{"compound": "BeSnSb2", "space_group": "I-42d", "method": "r2SCAN", "unit-cell volume [Å³]": 452.1, "number of atoms in the cell": 16, "volume per atom [Å³]": 28.26}